First-principles data

Crystal & Symmetry & Case & Functional & Remark & Result \\
\hline
BaO(100) grown on SrSe(100) & - & - & r2SCAN+rVV10 & - & work of separation W_sep 0.415 J/m²; shortest nearest-neighbour distance across the interface 2.54 Å; interface dipole -1.35 eV \\
orthorhombic magnesium silicon nitride & - & (001) biaxial strain, ε = +1.6% & DFT (r2SCAN) & - & minimum optical phonon frequency ω_min at the Γ point (imaginary modes negative) 225.2 cm⁻¹; orientationally averaged electronic relative permittivity εr,∞ 4.105; direction-averaged n(0) 2.026 \\
Mg3Ni2In7 & Cmmm & - & DFT (r2SCAN) & - & number of electrons in occupied 3d states per Ni atom 9.0; occupied Ni 3d band centre relative to EF -1.79 eV; number of electrons in occupied 5s states per In atom 1.3; occupied In 5s band centre relative to EF -5.52 eV; number of electrons in occupied 5p states per In atom 2.3; occupied In 5p band centre relative to EF -3.32 eV \\
Pd2GaTe3 & P-3m1, No. 164 & - & r2SCAN+rVV10 & - & ε″ (interband, 3 eV) 9.8; ε″ (interband, 5 eV) 4.4 \\
Li3GaH6 & P21/c, No. 14 & - & DFT (r2SCAN) & - & hull distance 85 meV/atom; cohesive energy per atom 2.36 eV/atom; crystal density 1.94 g cm⁻³ \\
Rb2K3InI6 & C2/m, No. 12 & - & r2SCAN+rVV10 & - & volume 45 A^3/atom \\
PbGe7SeTe7 & Cm, No. 8 & uniaxial [100] strain of -4.5%, laterally clamped & DFT (r2SCAN) & - & direction-averaged hole mass mh (harmonic mean) 0.167 m₀; E_strain 6.963 meV/atom; uniaxial stress (tension positive) -1.772 GPa \\
MgGaAlF6 & P312, No. 149 & - & DFT (r2SCAN) & - & elastic stiffness constant C11 100 GPa; elastic stiffness constant C12 49.9 GPa; elastic stiffness constant C13 26.5 GPa; elastic stiffness constant C33 45.8 GPa; elastic stiffness constant C44 10.4 GPa; elastic stiffness constant C15 3.6 GPa \\
PdTeI2 & P-1, No. 2 & - & r2SCAN+rVV10 & - & valence-band density-of-states effective mass 1.2 m₀; effective DOS Nv (T = 300 K) 3.2e+19 cm^-3; E(VB) − E(VB−1) 0.08 eV \\
Rh2TiGa & Fm-3m & - & DFT (r2SCAN) & - & ε″ (interband, 3 eV) 27; ε″ (interband, 5 eV) 10 \\
Fr2NaMoCl6 & Fm-3m, No. 225 & - & r2SCAN + SOC & - & orbital magnetic moment of molybdenum with spins along c -0.057 μB; Mo orbital moment for magnetization along the a axis -0.056 μB \\
RbKTl2In4Te4 & C2/m, No. 12 & with the lattice vectors of RbKTl2Au4Te4 & DFT (PBEsol) & doubtful: the gap is so narrow that the bands may be crossed or inverted & calculated band gap Eg 0.1 eV \\
stannite Cu2CdSnSe4 & I-42m & Cr substituting for Sn, 1 in 4 & hybrid DFT (HSE06) & doubtful: it includes the strain energy of another functional's geometry & energy of substitution 0.6 eV \\
RhPt6Cu & P4/mmm, No. 123 & - & DFT (r2SCAN) & - & Rh-projected spin moment magnitude from a calculation with spin-orbit coupling 0.84 μB; Pt-projected spin moment magnitude from a calculation with spin-orbit coupling 0.17 μB; total spin moment (SOC included) 1.78 μB per formula unit \\
Ba2AlNbO6 (barium aluminum niobate) & Fm-3m, No. 225 & K-on-Ba substitution (K_{Ba}) & r2SCAN with HSE06 band edges & - & luminescence band width at 300 K for capture of an electron by the defect with charge 0 0.60 eV \\
LiCa2C12As & P-3m1, No. 164 & - & phonons alone in r2SCAN, at 300 K & - & r2SCAN electron mean free path at 300 K 29.1 nm \\